Calculated properties

When negative charge carriers (e⁻) in CuBC$_4$N$_4$ (P$\bar{4}$3m, #215) is calculated with r2SCAN + SOC, the Seebeck coefficient S at T = 900 K and doping concentration 1e+18 cm⁻³ is -888 μV/K, the Seebeck coefficient S at T = 900 K and doping concentration 1e+19 cm⁻³ is -690 μV/K, the Seebeck coefficient S at T = 900 K and doping concentration 1e+20 cm⁻³ is -491 μV/K and the Seebeck coefficient S at T = 900 K and doping concentration 1e+21 cm⁻³ is -293 μV/K.

When La$_6$InSi$_2$ (Immm, #71) is calculated with r²SCAN, the relative change in magnetic moment per unit volumetric strain, (dM/M)/(dV/V) is -2.09 and the bulk modulus of elasticity is 42.1 GPa.

We ran r2SCAN + SOC on negative charge carriers (e⁻) in Sr$_2$OTe (P4/nmm, #129) and found that its maximum power factor per unit relaxation time (PF/τ) at 300 K is 3.2 ×10¹⁰ W/(m K² s), its maximum power factor per unit relaxation time (PF/τ) at 600 K is 8.8 ×10¹⁰ W/(m K² s) and its maximum power factor per unit relaxation time (PF/τ) at 900 K is 15 ×10¹⁰ W/(m K² s).

When Mg$_2$CdS$_3$ (Fdd2, #43) is calculated with r²SCAN, the elastic tensor component C$_{11}$ is 93.0 GPa, the elastic tensor component C$_{12}$ is 33.9 GPa, the elastic tensor component C$_{13}$ is 52.8 GPa, the elastic tensor component C$_{22}$ is 93.1 GPa, the elastic tensor component C$_{23}$ is 52.7 GPa and the elastic tensor component C$_{33}$ is 74.4 GPa.